Within DFT-PBEsol, NaCo2Se2 [I4/mmm] is found to have a unit-cell volume of 172.3 Å³, a number of formula units Z of 2 and a volume per atom of 17.23 Å³. orthorhombic Zn$_{5}$CdGeO$_{8}$ [Immm] was studied in MACE-MPA-0 (machine-learned potential), where its unit-cell volume (Z = 2) equals 338.6 Å³. tetragonal CuFeSb [P4/nmm] was studied in hybrid DFT (HSE06), where its unit-cell volume (6 atoms) equals 98.58 Å³. B11 TiAu was studied in r2SCAN+rVV10, where its unit-cell volume (4 atoms) equals 66.52 Å³. Within DFT (r2SCAN), monoclinic Sr$_{5}$AsP$_{7}$ [Cm] is found to have a unit-cell volume of 682.7 Å³ and a number of formula units Z of 2. monoclinic ordered Sn$_{0.25}$Ge$_{0.75}$Se$_{0.75}$Te$_{0.25}$ [Pm] was studied in DFT (LDA), where its unit-cell volume (8 atoms) equals 191.9 Å³. TiWC [R3m] was studied in DFT-PBEsol, where its unit-cell volume (hexagonal axes) equals 111.7 Å³ and its number of formula units Z equals 3. cubic vacancy-ordered double perovskite Rb$_{2}$TeI$_{6}$ was studied in revPBE+D3(BJ), where its unit-cell volume equals 1558 Å³, its number of atoms in the cell equals 36 and its volume per atom equals 43.29 Å³.